Simulation summary

- Sc₃ThZrCN₄ (#11): r2SCAN meta-GGA unit cell volume 526.0 Å³, number of formula units Z 4
- KSr₂Ni₂O₆ (#1): r2SCAN+U unit cell volume 284.2 Å³, number of atoms in the cell 22
- molybdenum diboride (#194): r2SCAN meta-GGA unit cell volume (6 atoms) 57.12 Å³
- zinc-blende boron nitride: MACE-MPA-0 (machine-learned potential) unit cell volume (8 atoms) 48.04 Å³, volume per atom 6.005 Å³
- CaZrNi2Sb2 (P-4m2): DFT (PBE) unit cell volume (Z = 2) 246.7 Å³
- TiC (P63/mmc): r2SCAN meta-GGA unit cell volume (Z = 4) 83.60 Å³
- Mo₃Cu (#223): AM05 unit cell volume (Z = 2) 114.8 Å³
- ZnPd₂In (#225): HISS unit cell volume (16 atoms) 252.4 Å³
- copper (#139): DFT (PBEsol) unit cell volume (2 atoms) 23.02 Å³
- Lu2Cr2O7 (I41/amd): PBE+U unit cell volume (Z = 4) 487.5 Å³
- Ag2ZnBr2Cl2 (C2): r2SCAN+rVV10 unit cell volume (Z = 2) 362.5 Å³, volume per atom 25.89 Å³
- Ba₂PtIn₂ (#12): r2SCAN meta-GGA unit cell volume 658.0 Å³, number of atoms in the cell 20
- LiBa₂AuAs₂ (#187): PET-OMAD-S (machine-learned potential) unit cell volume 158.9 Å³, number of atoms in the cell 6
- Fe3Ga2 (R-3m): r2SCAN meta-GGA unit cell volume (hexagonal axes, Z = 6) 411.0 Å³, volume per atom 13.70 Å³
- barium zincate (#122): HSEsol unit cell volume 244.5 Å³, number of formula units Z 4, volume per atom 15.28 Å³
- W₂MoC₂Si (#38): DFT (PBE) unit cell volume 147.3 Å³, number of atoms in the cell 12
- zircon-type ytterbium orthovanadate: AM05 unit cell volume (Z = 4) 310.8 Å³
- LaBN2 (P-1): r2SCAN meta-GGA unit cell volume (Z = 6) 306.0 Å³
- NiRhGe₂ (#11): r2SCAN meta-GGA unit cell volume (8 atoms) 115.0 Å³, volume per atom 14.38 Å³
- Lu3Co2Zn (P4/mmm): r2SCAN meta-GGA unit cell volume (Z = 1) 112.3 Å³
- BaRhNiGa2 (I-4m2): DFT (PBEsol) unit cell volume 197.0 Å³, number of formula units Z 2
- La₂ZrScGe₂ (#71): PET-OMAD-S (machine-learned potential) unit cell volume 295.3 Å³, number of formula units Z 2
- VNiRhZn (#99): r2SCAN meta-GGA unit cell volume (4 atoms) 51.04 Å³, volume per atom 12.76 Å³
- In₂BAl₂N₅ (#160): DFT-LDA unit cell volume (hexagonal axes, Z = 3) 337.8 Å³
- BaGeP₂ (#122): SOGGA11 unit cell volume 410.2 Å³, number of formula units Z 4, volume per atom 25.64 Å³
- YBrCl₂ (#1): rVV10 unit cell volume 252.5 Å³, number of formula units Z 2
- TaPt₂Ag (#123): mBEEF unit cell volume 63.50 Å³, number of atoms in the cell 4, volume per atom 15.88 Å³
- HfZrW₂Ge₂ (#107): HSE06 hybrid DFT unit cell volume 210.7 Å³, number of atoms in the cell 12, volume per atom 17.56 Å³
- Ba₁₂Fe₁₄O₃₃ (#82): r2SCAN+U unit cell volume 2253 Å³, number of atoms in the cell 118
- CaCu2Al2 (I4/mmm): DFT (PBEsol) unit cell volume 174.1 Å³, number of atoms in the cell 10
- AlGaS₂ (#8): r2SCAN+D3(BJ) unit cell volume 520.2 Å³, number of atoms in the cell 24, volume per atom 21.68 Å³
- zinc-blende BP (F-43m): GFN1-xTB (tight binding) unit cell volume (8 atoms) 95.75 Å³